1. MgNi2Sn4 (I4/mcm): r2SCAN+rVV10 magnetic moment 0.00 μB/formula unit
2. antifluorite potassium hexachlororhenate (Fm-3m): TASK (remark: not the ground state) total magnetic moment per formula unit 3.00 μB
3. fergusonite praseodymium niobate: HSE06 hybrid DFT (remark: 4f moments left out) magnetic moment 0.00 μB per formula unit
4. hexagonal lithium zinc antimonide (P63mc): r2SCAN meta-GGA magnetic moment 0.00 μB per formula unit
5. MoPt2Se6 (C2/m): r2SCAN+rVV10 (remark: another spin order may be lower) net moment per formula unit 2.09 μB
6. NaSr4SnSe4 (I-4): r2SCAN meta-GGA net magnetic moment 0.00 μB/formula unit
7. NaTlTcF6 (P-31c): r2SCAN meta-GGA total spin moment 0.00 μB/formula unit
8. HfZrMn4 (F-43m): DFT-LDA (remark: another spin order may be lower) total spin moment 2.23 μB/formula unit
9. Eu2ZnGe3 (P-3m1): PBE+U net moment 0.00 μB per formula unit
10. HfSnO3 (R-3): r2SCAN+rVV10 magnetic moment per formula unit 0.00 μB
11. VIrO4 (Cmmm): r2SCAN meta-GGA net magnetic moment per formula unit 0.67 μB
12. Cs2CaSnCl6 (Fm-3m): r2SCAN+rVV10 total spin moment per formula unit 0.00 μB
13. MgV2O5 (Cmcm): r2SCAN+U+rVV10 net moment per formula unit 0.00 μB
14. cubic K2PtBr6 (Fm-3m): r2SCAN meta-GGA magnetic moment 0.00 μB/formula unit
15. VCl2·2H2O (C2/m): r2SCAN+rVV10 net magnetic moment 0.00 μB/formula unit
16. AgHg2BS4 (I-42m): r2SCAN meta-GGA magnetic moment per formula unit 0.00 μB
17. NiLu2S4 (Fd-3m): DFT (PBEsol) (remark: not the ground state) net magnetic moment 1.78 μB per formula unit
18. vanadium(V) oxide (V2O5) (C2/c): r2SCAN meta-GGA magnetic moment per formula unit 0.00 μB
19. fct CoPt: DFT (PBEsol) magnetic moment 2.20 μB per formula unit
20. Sc2CO (R-3m): r2SCAN+rVV10 magnetic moment per formula unit 0.00 μB
21. LaLuB2O6 (P-1): r2SCAN meta-GGA magnetic moment 0.00 μB per formula unit
22. FeCu3 (I4/mmm): r2SCAN meta-GGA (remark: another spin order may be lower) total spin moment 3.14 μB/formula unit
23. Cr2BeSiB2 (Amm2): r2SCAN meta-GGA total spin moment 0.00 μB per formula unit
24. CdMnTe2 (Cm): DFT-LDA total magnetic moment 0.00 μB/formula unit